Simulation summary

- monoclinic AlNbO4 (001)/cubic SrF2 (111) heterostructure: r2SCAN+rVV10 with HSE06 band edges Ev(AlNbO4) - Ev(SrF2) 1.82 eV, Ec(AlNbO4) - Ec(SrF2) -2.13 eV
- CoPdGe2 [Pmc21]: r2SCAN meta-GGA dNN(Co–Ge) 2.36 Å, dNN(Pd–Ge) 2.45 Å